When a vacancy on the phosphorus sublattice in Ca₃Si₈P₁₄ (P2₁/c) (site 4e at 0.16 0.55 0.87, in the growth that favours it most) is calculated with r²SCAN with HSE06 band edges (remark: further charges may be stable), the formation energy for E_F in the middle of the band gap is 1.52 eV.
When a zirconium-on-yttrium substitution in M'-TaYO₄ (P2/c) (in the growth that favours it most) is calculated with r²SCAN with HSE06 band edges, the formation energy for E_F in the middle of the band gap is -1.09 eV.
When an aluminum-on-magnesium substitution in high-temperature clinoenstatite (MgSiO₃) (C2/c) (site 4e at 0 0.1 0.25, in the growth that favours it most) is calculated with r²SCAN with HSE06 band edges, the formation energy for E_F in the middle of the band gap is -0.36 eV.
When F on O's site in Sr2GaSbO6 (I4/m) (site 4e at 0 0 0.25, in the growth that favours it most) is calculated with r²SCAN with HSE06 band edges, the formation energy for E_F in the middle of the band gap is -0.09 eV.
We ran r²SCAN with HSE06 band edges on a hydrogen interstitial in BaSi₇N₁₀ (Pc) (in the growth that favours it most) and found that its formation energy for E_F in the middle of the band gap is 1.15 eV.
We ran r²SCAN+rVV10 with HSE06 band edges on Ba on In's site in zinc-blende InAs (F-43m) (in the growth that favours it most) (remark: further charges may be stable) and found that its formation energy for E_F in the middle of the band gap is 2.50 eV.
When S vacancy in CdIn4As4S (R3m) (in the growth that favours it most) is calculated with r²SCAN+rVV10 with HSE06 band edges (remark: further charges may be stable), the formation energy for E_F in the middle of the band gap is 1.22 eV.
We ran r²SCAN+rVV10 with HSE06 band edges on a vacancy on the titanium sublattice in TiBa₃S₅ (I4/mcm) (in the growth that favours it most) (remark: further charges may be stable) and found that its formation energy for E_F in the middle of the band gap is 1.92 eV.
When palladium on the calcium site in Pd₃CaBa₂O₆ (Fmmm) (in the growth that favours it most) is calculated with r²SCAN with HSE06 band edges, the formation energy for E_F in the middle of the band gap is 1.47 eV.
We ran r²SCAN+rVV10 with HSE06 band edges on a mercury self-interstitial in HgNO₄H (P2₁/c) (in equilibrium with the phases into which the crystal would decompose) (remark: further charges may be stable) and found that its formation energy for E_F in the middle of the band gap is 1.86 eV.
We ran r²SCAN+rVV10 with HSE06 band edges on S on W's site in W2SeS3 (Pm) (site 1b at 0.49 0.5 1.0, in the growth that favours it most) and found that its formation energy for E_F in the middle of the band gap is 4.23 eV.
We ran r²SCAN with HSE06 band edges on a vacancy on the barium sublattice in HfBa₂O₄ (I4/mmm) (in the growth that favours it most) and found that its formation energy for E_F in the middle of the band gap is 0.85 eV.